Computed values

LaAgO2 [P63/mmc], electron carriers | r²SCAN+SOC | 900 K Seebeck coefficient when doped to 1e+18 carriers per cubic centimeter -702 μV K⁻¹ | 900 K Seebeck coefficient when doped to 1e+19 carriers per cubic centimeter -504 μV K⁻¹ | 900 K Seebeck coefficient when doped to 1e+20 carriers per cubic centimeter -315 μV K⁻¹ | 900 K Seebeck coefficient when doped to 1e+21 carriers per cubic centimeter -158 μV K⁻¹
CsC4O3N2H4I [P-1], hole carriers | r²SCAN+SOC | 900 K Seebeck coefficient when doped to 1e+18 carriers per cubic centimeter 758 μV K⁻¹ | 900 K Seebeck coefficient when doped to 1e+19 carriers per cubic centimeter 560 μV K⁻¹ | 900 K Seebeck coefficient when doped to 1e+20 carriers per cubic centimeter 361 μV K⁻¹ | 900 K Seebeck coefficient when doped to 1e+21 carriers per cubic centimeter 160 μV K⁻¹
indium monoselenide (InSe) [I4/mmm], electron carriers | r²SCAN+SOC (remark: The undoped crystal's own electrons and holes change the coefficient by 10 μV/K or more up to 10²⁰ per cm³ at 300 K, up to 10²⁰ at 600 K and up to 10²⁰ at 900 K, and the second set's often at heavier doping and lower temperature too. Those values hang on the overlap, and on giving electrons and holes the same relaxation time. r2SCAN can close a real gap. HSE06 gives these bands a gap of 0.13 eV) | 900 K Seebeck coefficient when doped to 1e+18 carriers per cubic centimeter -27 μV K⁻¹ | 900 K Seebeck coefficient when doped to 1e+19 carriers per cubic centimeter -32 μV K⁻¹ | 900 K Seebeck coefficient when doped to 1e+20 carriers per cubic centimeter -72 μV K⁻¹ | 900 K Seebeck coefficient when doped to 1e+21 carriers per cubic centimeter -61 μV K⁻¹
Cs2Pt3S4 [Fmmm], hole carriers | r²SCAN+SOC | 900 K Seebeck coefficient when doped to 1e+18 carriers per cubic centimeter 765 μV K⁻¹ | 900 K Seebeck coefficient when doped to 1e+19 carriers per cubic centimeter 568 μV K⁻¹ | 900 K Seebeck coefficient when doped to 1e+20 carriers per cubic centimeter 370 μV K⁻¹ | 900 K Seebeck coefficient when doped to 1e+21 carriers per cubic centimeter 174 μV K⁻¹
ordered Ba0.5Sr0.5CrO4 [R-3], hole carriers | HSE06+SOC | 900 K Seebeck coefficient when doped to 1e+18 carriers per cubic centimeter 885 μV K⁻¹ | 900 K Seebeck coefficient when doped to 1e+19 carriers per cubic centimeter 686 μV K⁻¹ | 900 K Seebeck coefficient when doped to 1e+20 carriers per cubic centimeter 488 μV K⁻¹ | 900 K Seebeck coefficient when doped to 1e+21 carriers per cubic centimeter 290 μV K⁻¹
copper vanadium selenide (Cu3VSe4) [P-43m], hole carriers | HSE06+SOC | 900 K Seebeck coefficient when doped to 1e+18 carriers per cubic centimeter 707 μV K⁻¹ | 900 K Seebeck coefficient when doped to 1e+19 carriers per cubic centimeter 509 μV K⁻¹ | 900 K Seebeck coefficient when doped to 1e+20 carriers per cubic centimeter 315 μV K⁻¹ | 900 K Seebeck coefficient when doped to 1e+21 carriers per cubic centimeter 138 μV K⁻¹
BaCa2S3 [P-3m1], holes | r²SCAN+SOC | 900 K Seebeck coefficient when doped to 1e+18 carriers per cubic centimeter 708 μV K⁻¹ | 900 K Seebeck coefficient when doped to 1e+19 carriers per cubic centimeter 510 μV K⁻¹ | 900 K Seebeck coefficient when doped to 1e+20 carriers per cubic centimeter 318 μV K⁻¹ | 900 K Seebeck coefficient when doped to 1e+21 carriers per cubic centimeter 152 μV K⁻¹
Cu2SiSeS2 [Imm2], electron carriers | HSE06+SOC | 900 K Seebeck coefficient when doped to 1e+18 carriers per cubic centimeter -643 μV K⁻¹ | 900 K Seebeck coefficient when doped to 1e+19 carriers per cubic centimeter -449 μV K⁻¹ | 900 K Seebeck coefficient when doped to 1e+20 carriers per cubic centimeter -255 μV K⁻¹ | 900 K Seebeck coefficient when doped to 1e+21 carriers per cubic centimeter -86 μV K⁻¹